Computed values

KNi2Cu2Sn2 in R-3m by r2SCAN → cell volume (hexagonal axes, 21 atoms) 418.9 Å³
NiAuBi in F-43m by r2SCAN → cell volume (12 atoms) 237.5 Å³
YCuSe2 in R3m by r2SCAN → cell volume (hexagonal axes) 286.6 Å³, number of formula units Z 3
Ta2Al3Sn in Fmmm by r2SCAN → cell volume (24 atoms) 520.9 Å³
Sr4HfTi3O11 in Pm by r2SCAN → cell volume 250.4 Å³, number of formula units Z 1
Nb3Mo2Ru5 in P4/mmm by MACE-MPA-0 (machine-learned potential) → cell volume 156.3 Å³, number of formula units Z 1
Al4SnO7 in Pmn21 by r2SCAN → cell volume (24 atoms) 325.0 Å³
CuWO4 in P-1 by PBE → cell volume 142.4 Å³, number of atoms in the cell 12, volume per atom 11.87 Å³
Cd2SnSiBi4 in I-42m by r2SCAN+SOC → cell volume 582.1 Å³, number of formula units Z 2
usovite-type Ba2CaCoV2F14 by r2SCAN+U → cell volume 1092 Å³, number of atoms in the cell 80
Rb3AcU2Se6 in C2/m by r2SCAN+rVV10 → cell volume 806.4 Å³, number of atoms in the cell 24
La2Ag2O5 in C2/m by r2SCAN → cell volume (Z = 2) 273.7 Å³
CdZnGe2AsP3 in P1 by r2SCAN → cell volume 174.4 Å³, number of atoms in the cell 8
sodium thioarsenate (Na3AsS4) in I-43m by PBEsol → cell volume 343.0 Å³, number of atoms in the cell 16
Ti2CuAl3 in R-3m by PET-OMat-S (machine-learned potential) → cell volume (hexagonal axes, 18 atoms) 276.4 Å³
CdZn2Te3 in C2221 by bond-order (force field) → cell volume 707.5 Å³, number of atoms in the cell 24